{"formula": "zinc-blende indium phosphide", "case": "V_In–Si_In complex", "xc": "HSE06", "remark": "Si_In–v_In(+1) can rearrange into a lower defect; the host may rearrange around Si_In–v_In(+1); Si_In–v_In can rearrange into a lower defect; another spin is within 0.1 eV", "spin magnetic moment in the +1 charge state [μ_B]": 1}
{"formula": "tetragonal ZrO2(001)/Pb2ZrTiO6(110) [perovskite (100)] junction", "xc": "r2SCAN+rVV10", "interface separation energy [J/m²]": 1.64, "shortest interfacial contact distance [angstrom]": 1.91, "interface dipole potential step ΔV [eV]": 1.11}
{"formula": "SrCuV2O7", "sg": "Pnma", "case": "(100) surface, terminated by O over O and V", "xc": "r2SCAN", "surface formation energy [J/m²]": 0.52}
{"formula": "Mg3In12Bi", "sg": "P4/mmm", "xc": "r2SCAN", "n(In 5s) per atom summed over filled states": 1.3, "occupied In 5s band center relative to the Fermi level [eV]": -4.81, "n(In 5p) per atom summed over filled states": 2.0, "occupied In 5p band center relative to the Fermi level [eV]": -3.45, "n(Bi 6s) per atom summed over filled states": 1.8, "occupied Bi 6s band center relative to the Fermi level [eV]": -10.66}
{"formula": "Pt2Te3", "sg": "R-3m", "xc": "r2SCAN+rVV10", "formation energy from the elements [eV atom⁻¹]": -0.41}
{"formula": "TaRuBi", "sg": "F-43m", "xc": "r2SCAN", "formation energy from the elements [eV atom⁻¹]": -0.06}
{"formula": "Y5RuCu4", "sg": "P4/mmm", "xc": "r2SCAN", "Eliashberg coupling constant λ": 0.41, "partial λ of the lowest three phonon branches relative to λ_tot [%]": 22, "Tc [K]": 0.24, "anisotropic superconducting transition temperature [K]": 0.32, "critical temperature Tc estimated with McMillan's equation [K]": 0.27, "Tc (Allen-Dynes) [K]": 0.28}
{"formula": "RhIr2Pd", "sg": "R-3m", "xc": "r2SCAN", "n(Rh 4d) per atom summed over filled states": 8.1, "occupied Rh 4d band center relative to the Fermi level [eV]": -3.44, "n(Ir 5d) per atom summed over filled states": 7.8, "occupied Ir 5d band center relative to the Fermi level [eV]": -3.56, "n(Pd 4d) per atom summed over filled states": 9.2, "occupied Pd 4d band center relative to the Fermi level [eV]": -3.25}